First-principles data

## NiV2O5 (space group Cmcm, orthorhombic), double counting: fixed, bands: r2scan, kelvin: 600, wavelength: 633
r2SCAN+DMFT at 600 K with no U on the anions and a fixed double counting results
reflectivity at 633 nm (DMFT): 16 %
DMFT absorption coefficient at 633 nm: 6.0 per μm
E(α = 5 μm⁻¹) in DMFT (insulator): 0.4 eV
solar-weighted absorptance of the 200-nm-thick insulator film from dynamical mean-field theory: 59 %